DFT results

formula	space group	case	functional	remark	result
Pa2C2S	C2/c	-	r2SCAN	-	magnitude of the Pa spin magnetic moment with spin-orbit coupling 0.26 μB
layered alpha-lithium aluminium oxide	-	-	r2SCAN shifted to the HSE06 gap	-	photon energy at which the direct absorption coefficient reaches 1 μm⁻¹ 8.54 eV; calculated offset of the absorption onset above the band gap 0.11 eV; photon energy at which the direct absorption coefficient reaches 10 μm⁻¹ 8.80 eV; α_direct at λ = 589 nm 0.00 per μm; η_max of an ideal 0.5 μm thick solar cell (direct transitions only) 0.0 %
lanthanum palladium antimonide (LaPdSb2)	P4/nmm	at the lattice parameters of UPdSb2	HSE12	-	calculated bandgap 0.00 eV
intermetallic V2AuSn	I4/mmm	-	r2SCAN	-	maximum local spin magnetic moment μ_spin within a sphere 2.09 μB
uranium ruthenium silicide (URu2Si2)	I4/mmm	-	r2SCANh	-	total magnetic moment per atom 0.52 Bohr magnetons per atom
Tl4GeI6	P4/mnc	-	HSE06	-	calculated bandgap 2.30 eV
beryllium cadmium selenide (BeCdSe2)	P-4m2	-	HSE06	-	calculated bandgap 2.51 eV
C9H3F5O2	P-1	-	r2SCAN+rVV10	-	electron effective mass 7.00 m₀
tungsten diarsenide (WAs2)	Cmc21	-	r2SCAN	-	interband ε_2 at 3 eV 17; interband ε_2 at 5 eV 18
Cd2Hg4S3Se3	Cm	-	PBEsol	-	bulk modulus 56 GPa
lithium silver iodide (LiAg3I4)	I-42m	(001) biaxial strain, ε_∥ = +3%, ε_⊥ = 0	PBEsol	-	calculated bandgap 1.75 eV
Sc2MoO6	P42/mnm	-	r2SCAN	-	centre wavenumber of the strongest Raman band 812 1/cm; percent of the area under the Raman spectrum due to the strongest band 39; scattering efficiency per unit path length and solid angle of the strongest Raman peak 910 ×10⁻⁹ per cm per sr; summed Raman efficiency ΣS_i (all peaks) 2300 ×10⁻⁹ per cm per sr; average electronic dielectric constant 5.66
MgZn3F8	Immm	-	WC	doubtful: it includes the strain energy of another functional's geometry	ΔE_f -2.59 eV per atom
intermetallic Pt5GaSn	P4/mmm	-	r2SCAN	-	tin 5s occupation number per atom 1.4; DOS-weighted average of E − E_F over occupied Sn 5s states -8.18 eV; tin 5p occupation number per atom 2.5; DOS-weighted average of E − E_F over occupied Sn 5p states -5.03 eV
MgSc2SnO6	R3	-	r2SCAN	-	maximum longitudinal piezoelectric stress coefficient 0.35 C/m²; maximum longitudinal piezoelectric strain coefficient 1.0 pC/N; maximum shear piezoelectric response d_shear 2.4 pC/N; absolute value of the hydrostatic piezoelectric charge coefficient 2.0 pC/N; maximum longitudinal piezoelectric voltage coefficient 8.4 mV m/N; maximum k_t² 0.4 %
Rb4HI2Cl	P2/m	-	r2SCAN+rVV10	-	atomic volume 39.7 Å³/atom
barium magnesium fluoride (Ba2Mg3F10)	C2/m	sulfur on the fluorine site (S_F), Wyckoff 4i, at 0.37 0 0.26 in direct coordinates	r2SCAN with HSE06 band edges	further charges may be stable	spectral width of the emission at T = 300 K (e⁻ capture, initial q = 0) 0.69 eV
C54 titanium disilicide	-	-	r2SCAN	-	orientation-averaged linear CTE (1000 K) 11.2 ×10⁻⁶ K⁻¹; orientation-averaged linear CTE (1300 K) 11.3 ×10⁻⁶ K⁻¹
potassium sodium thallium oxide (K2NaTlO3)	P21/c	(1 0 0) facet, top layer K, then Na, from the bulk band edges	r2SCAN	-	E_vac − E_VBM 3.42 eV
V2O5	Pnma	interstitial O	r2SCAN+rVV10 with HSE06 band edges	-	ZPL for capture of a valence-band hole (initial charge state 0) 2.11 eV
Y6AsP2Te3	C2/m	-	r2SCAN+rVV10	-	real dielectric function ε_1(633 nm) 5.4; imaginary part of the relative permittivity at 633 nm 5.3
K16Cd8OTe15	Pmn21	-	r2SCAN+rVV10	-	atomic volume 36.4 Å³/atom
ordered Cs2Rb0.5Na0.5As	P-6m2	-	r2SCAN+rVV10	-	hull distance 22 meV atom⁻¹; E_coh per atom 1.85 eV per atom; calculated density 3.91 g cm⁻³
ordered Hf0.75Ti0.25Rh	P4/mmm	-	r2SCAN	-	hafnium 5d occupation number per atom 2.9; DOS-weighted average of E − E_F over occupied Hf 5d states -3.29 eV; titanium 3d occupation number per atom 2.7; DOS-weighted average of E − E_F over occupied Ti 3d states -2.77 eV; rhodium 4d occupation number per atom 8.3; DOS-weighted average of E − E_F over occupied Rh 4d states -3.49 eV
barium tantalum arsenide (BaTa2As2)	I4/mmm	-	r2SCAN	-	electronic DOS at the Fermi energy 0.42 per eV per atom
intermetallic LaAu2Zn2	I4/mmm	-	r2SCAN	-	shear modulus of elasticity 17.4 GPa; modulus of elasticity 49.0 GPa; Poisson ratio 0.41; calculated density 10.6 g cm⁻³; bulk modulus B 92.7 GPa; universal anisotropic index 1.0
intermetallic GdMn12	Imm2	-	r2SCAN	-	second-order elastic constant C44 63.7 GPa; second-order elastic constant C55 65.7 GPa; second-order elastic constant C66 41.6 GPa
ZnB2S4O16	P21/c	-	r2SCAN	-	hull distance 0.0 meV atom⁻¹; E_coh per atom 4.70 eV per atom; calculated density 2.89 g cm⁻³
francium silver zirconium telluride (Fr2Ag2ZrTe4)	C222	-	r2SCAN+rVV10	-	Fr-site V_zz -8.53 ×10²¹ V/m²; asymmetry parameter of the electric field gradient at Fr 0.23; Zr-site V_zz -0.097 ×10²¹ V/m²; asymmetry parameter of the electric field gradient at Zr 0.52; magnitude of the Zr quadrupole coupling constant 0.411 MHz; maximum zirconium nuclear quadrupole resonance (NQR) frequency 0.118 MHz
manganese palladium oxide (MnPdO6)	P1	-	r2SCAN+rVV10 shifted to the HSE06 gap	-	calculated offset of the absorption onset above the band gap 0.03 eV; photon energy at which the direct absorption coefficient reaches 10 μm⁻¹ 2.12 eV; α_direct at λ = 589 nm 9.3 per μm; η_max of an ideal 0.5 μm thick solar cell (direct transitions only) 22.8 %
lanthanum magnesium germanide (La2MgGe2)	P4/mbm	-	r2SCAN	-	average QTAIM atomic volume of La 25.1 Å3; average QTAIM atomic volume of Mg 16.1 Å3; average QTAIM atomic volume of Ge 32.3 Å3
Mg2HfZr	P4mm	-	r2SCAN	metallic, and in good metals electrons carry most of the heat	bulk-to-shear modulus ratio 1.84; speed of longitudinal sound waves 4.24 km/s; transverse elastic wave velocity v_t 2.38 km/s; Debye sound velocity v_D 2.65 km/s; θ_Debye 279 K; κ_L,min 0.62 W/mK